DFT results

Formula  Space group  System  Method  Result
magnesium vanadium nitride (MgV₃N)  Pm3̄m  keeping the MgTi₃N lattice  r2SCAN  net magnetic moment μ 0.83 μB per atom
beta-thallium(I) tellurite  -  Hᵢ, in the growth environment that most promotes this defect  r²SCAN+rVV10 with HSE06 band edges  E_f(q = +1, EF = E_VBM) -0.98 eV; E_f(q = -1, EF = E_VBM) 3.83 eV
BiCdInS4  Imma  -  r2SCAN  r2SCAN Eg w/o SOC 1.02 eV
Ta-Ir-Au compound Ta₂Ir₂Au  P4/mbm  -  r2SCAN  reflectance at a wavelength of 450 nm 50 %; reflectance at a wavelength of 550 nm 49 %; reflectance at a wavelength of 633 nm 51 %; reflectance at a wavelength of 650 nm 51 %
indium aluminum arsenide (In₂AlAs₃)  I4̄m2  Asᵢ  r²SCAN+rVV10 with HSE06 band edges  0–0 transition energy for electron capture starting from charge state +1 0.67 eV; structural relaxation energy after a defect of charge +1 captures an electron 1.25 eV; average phonon energy ⟨ħω⟩ for electron trapping at a defect of charge +1 9 meV; lower-bound Huang-Rhys factor for capture of an electron by the defect with charge +1 135.6; configuration-coordinate crossing-point barrier for electron capture by the +1 charge state 0.07 eV
Hf5Ir3  P6122  -  r2SCAN  density of states at the Fermi energy including spin-orbit interaction 0.75 per eV per atom; E_coh (SOC) 7.04 eV per atom
La(CN2)Cl  P21/m  Si on N's site, site 2e at 0.57 0.25 0.84  r²SCAN with HSE06 band edges  zero-phonon line for hole capture in charge state -1 2.59 eV; lattice relaxation energy for hole capture by the -1 charge state 0.59 eV; mean phonon energy Eph for capture of a hole by the -1 charge state 96 meV; classical hole capture barrier from the configuration coordinate diagram (initial charge -1) 1.69 eV; peak emission energy Eem for hole capture at charge -1 (if radiative) 2.00 eV; emission FWHM at room temperature for hole capture in charge state -1 0.58 eV
zinc-blende magnesium selenide  F4̄3m  -  DD-RSH-CAM with spin-orbit coupling  calculated DD-RSH-CAM Eg(min. direct) − Eg(fundamental) 0.00 eV
palladium germanide (Pd₃Ge₄)  R3̄m  -  r2SCAN  intraband plasma frequency 6.31 eV; Fermi velocity vF (rms) 8.42 ×10⁵ m/s; ρ0λ product 11.2 ×10⁻¹⁶ Ω m²; lowest plasma frequency ωp 5.23 eV; maximum plasma frequency 6.78 eV; resistivity–mean free path product along the best axis 9.60 ×10⁻¹⁶ Ω m²
TbCuB5O10  Ibam  at 300 K  r2SCAN  median phonon mean free path for heat conduction 16 nm; median velocity of the phonons responsible for heat conduction 3.0 km/s; thermal-conductivity-weighted median phonon lifetime 5.2 ps
barium ruthenium rhodium phosphide (BaRuRhP₂)  I4̄m2  (100) surface plane, film 7.9 angstroms in thickness  PBEsol  surface energy σ 1.49 J/m2
YPd3AuB  P6/mmm  Lu substituting for Y (18-fold site), 1 in 6  PET-OMAD-S (machine-learned potential)  substitution energy E_sub 0.45 eV
BaLa4Sb5  Immm  -  r²SCAN+rVV10  orbital-resolved DOS at EF for Ba 5d (eV⁻¹ per Ba atom) 0.24; orbital-resolved DOS at EF for La 5d (eV⁻¹ per La atom) 0.20; orbital-resolved DOS at EF for La 4f (eV⁻¹ per La atom) 0.11; orbital-resolved DOS at EF for Sb 5s (eV⁻¹ per Sb atom) 0.003; orbital-resolved DOS at EF for Sb 5p (eV⁻¹ per Sb atom) 0.79
Sc4AuCBi  Cmcm  -  r2SCAN  unscreened free-electron (Drude) plasma energy 1.60 eV; minimum principal-axis bare plasma energy ħω_p,min 1.53 eV; lowest plasmon energy 13.89 eV; absorptance averaged over the solar spectrum in the opaque limit 54 %; luminous transmittance of a 10 nm thick film 29 %; spectral extent of optical hyperbolicity 0.00 eV
potassium hexafluorotechnetate(IV)  P3̄m1  -  HSE06  calculated minimum direct band gap 4.48 eV
Ag₁₀Si₄O₁₃  P1̄  -  r2SCAN  elastic constant C45 1.2 GPa; elastic constant C46 2.1 GPa; elastic constant C56 4.0 GPa